Compound, Space group, Theory, Result
ordered LaCr2Si0.5Ge1.5C, "I4mm, #107", r2SCAN, volume of the unit cell 373.9 Å³; number of atoms in the cell 24
Zr2NiIr, "P2_1/m, #11", r2SCAN, volume of the unit cell 140.2 Å³; number of formula units Z 2